cubic Ta5AuS [F-43m] by r2SCAN => magnetic moment 0.00 μB/formula unit
tetragonal Rb2PdSe2S4 [P42/m] by r²SCAN+rVV10 => total spin moment per formula unit 0.00 μB
monoclinic Hg3ZrSe2Cl6 [P21/c] by HSE06+D3 => net magnetic moment 0.00 μB per formula unit
monoclinic Tl2BiSc5Te10 [C2/m] by HSE06 => magnetic moment 0.00 μB per formula unit
tetragonal TiSiO4 [I41/a] by r2SCAN => magnetic moment per formula unit 0.00 μB
orthorhombic MnFe2Co4Ni5 [Pmmm] by r²SCAN+rVV10 (remark: another spin order may be lower) => total spin moment 19.66 μB/formula unit
Ni4GaSi7 [I41/a] by r2SCAN => total magnetic moment 0.00 μB per formula unit
KTl4Np3O12 [Im-3m] by r2SCAN => total spin moment per formula unit 0.00 μB
orthorhombic NaScTiO4 [Pmc21] by r2SCAN => total magnetic moment per formula unit 0.00 μB
monoclinic Bi2VO4 [C2/c] by r²SCAN+U+rVV10 => total magnetic moment 0.00 μB per formula unit
orthorhombic MnFe5CoNi [Immm] by r²SCAN-L (remark: another spin order may be lower) => magnetic moment 17.15 μB per formula unit
triclinic Mo3SClF23 [P1] by optB86b-vdW => magnetic moment 0.00 μB per formula unit
monoclinic Pm31CdN31S [Cm] by HSEsol (remark: 4f moments left out) => net moment 0.00 μB/formula unit
tetragonal WFe4SiB2 [I4/mcm] by r2SCAN => total magnetic moment 0.00 μB per formula unit
tetragonal Ba3Ni2O6 [I4/mmm] by r2SCAN (remark: the magnetic order is undecided) => net moment per formula unit 0.00 μB
monoclinic Mg3WO6 [P21/c] by r²SCAN+U => magnetic moment per formula unit 0.00 μB